Q: What does r²SCAN+rVV10 give for Cs₄PdP₂Se₈ (P2₁/c, monoclinic)?
A: The energy separation between the two highest valence bands is 0.00 eV.

Q: What does r²SCAN+rVV10 give for CsYBe₂Cl₈ (R3̄, rhombohedral)?
A: The energy separation between the two highest valence bands is 0.00 eV.

Task: estimate the r²SCAN+rVV10 result for Rb₂ZnPH (P2₁/m, monoclinic).
Answer: energy separation between the two highest valence bands 0.00 eV

Task: estimate the r²SCAN+rVV10 result for Tl₄TiS₄ (P2₁/c, monoclinic).
Answer: energy separation between the two highest valence bands 0.00 eV

Q: What does r²SCAN+rVV10 give for C₁₈H₂₂MgO₁₄ (P1̄, triclinic)?
A: The energy separation between the two highest valence bands is 0.08 eV.

Task: estimate the r²SCAN+rVV10 result for Tl₂HgSnS₄ (I4̄2m, tetragonal).
Answer: energy separation between the two highest valence bands 0.97 eV

Q: What does r2SCAN meta-GGA give for sulvanite-type copper tantalum selenide?
A: The energy separation between the two highest valence bands is 0.00 eV.

Task: estimate the r2SCAN meta-GGA result for zircon-type yttrium orthoarsenate (I4₁/amd, tetragonal).
Answer: energy separation between the two highest valence bands 0.03 eV

Task: estimate the r²SCAN+rVV10 result for Cs₃CaHg₂Cl₉ (P3̄m1, trigonal).
Answer: energy separation between the two highest valence bands 0.00 eV

Task: estimate the r²SCAN+rVV10 result for Rb₆SrCl₈ (Fm3̄m, cubic).
Answer: energy separation between the two highest valence bands 0.00 eV

Task: estimate the r2SCAN meta-GGA result for Ca₅Si₂O₈(CO₃) (P2₁/c, monoclinic).
Answer: energy separation between the two highest valence bands 0.00 eV

Q: What does r²SCAN+rVV10 give for Tl₂SnAs₂O₆ (P3̄m1, trigonal)?
A: The energy separation between the two highest valence bands is 0.00 eV.

Q: What does r²SCAN+rVV10 give for Cs₂LiRhBr₆ (P3̄m1, trigonal)?
A: The energy separation between the two highest valence bands is 0.00 eV.

Task: estimate the r²SCAN+rVV10 result for C₁₃H₃₂Br₂N₂O₂ (P1, triclinic).
Answer: energy separation between the two highest valence bands 0.03 eV

Task: estimate the r²SCAN+rVV10 result for La₂I₅Cl (Pm, monoclinic).
Answer: energy separation between the two highest valence bands 0.08 eV

Task: estimate the r²SCAN+rVV10 result for C₁₇H₁₃NO₃ (P1̄, triclinic).
Answer: energy separation between the two highest valence bands 0.05 eV

Task: estimate the r2SCAN meta-GGA result for Pb₄LuSb₃O₁₃ (R3m, rhombohedral).
Answer: energy separation between the two highest valence bands 0.03 eV

Task: estimate the r²SCAN+rVV10 result for scandium triformate (Sc(HCO₂)₃) (R3̄c, rhombohedral).
Answer: energy separation between the two highest valence bands 0.00 eV

Task: estimate the r²SCAN+rVV10 result for C₆H₈N₄O₂ (P2₁/c, monoclinic).
Answer: energy separation between the two highest valence bands 0.00 eV

Task: estimate the r²SCAN+rVV10 result for Rb2NaIrBr6 (P-3m1).
Answer: energy separation between the two highest valence bands 0.01 eV

Task: estimate the r²SCAN+rVV10 result for FrAgThS3 (Cmcm).
Answer: energy separation between the two highest valence bands 0.00 eV

Q: What does r2SCAN meta-GGA give for PdP₂O₆ (Pmna, orthorhombic)?
A: The energy separation between the two highest valence bands is 0.00 eV.

Task: estimate the r2SCAN meta-GGA result for Rb₂(NH₃)₂C₂ (C2/m, monoclinic).
Answer: energy separation between the two highest valence bands 0.06 eV

Q: What does r²SCAN+rVV10 give for copper indium ditelluride (CuInTe₂) (I4̄2d, tetragonal)?
A: The energy separation between the two highest valence bands is 0.00 eV.